trigonal Ag₂MgSn₂Sr (space group #164) / r²SCAN / N(EF) with SOC 0.41 per eV per atom